Calculated properties

r²SCAN run on FePd2 in No. 139, Cu in dilute solid solution (remark: it replaces Fe; with a chemical potential of -0.19 eV for the replaced atom) finished: heat of solution from its element = -0.14 eV